Calculated properties

Crystal; Space group; Functional; Net moment [μB/formula unit]
monoclinic PdIrO4; P2/m, monoclinic; r²SCAN; 0.00
Ba2EuI4Cl2; C2/c; GGA-PBE; 7.00
monoclinic Na4Mg3Sb2O10; C2, monoclinic; r²SCAN; 0.00
rhombohedral Lu3InO6; R-3, rhombohedral; r²SCAN; 0.00